First-principles data

Q: What does r²SCAN give for Ba3Ir in P63/mcm, hexagonal?
A: The ΔHf is -0.20 eV atom⁻¹.

Q: What does r²SCAN give for Au2NiSc in I-4m2, tetragonal?
A: The density of states at the Fermi level with spin-orbit coupling is 0.33 per eV per atom.

Task: estimate the r²SCAN result for Ir3Mn in Pmmn, orthorhombic.
Answer: bulk modulus K 279 GPa

Task: estimate the r2SCAN+rVV10 result for CsKNa2Te2 in P4mm.
Answer: V/N 37.3 Å³/atom